Calculated properties

## Mg0.375Zn0.625O/Mg0.1875Zn0.8125O on ZnO(0001)
HSE06+SOC results
remark: this method failed a lab check: barrier for holes
valence-band offset (first layer minus the second layer): -0.192 eV